Computed values

Within r²SCAN, PdCuAsO [P4/nmm] is found to have a unit cell volume (8 atoms) of 131.8 Å³.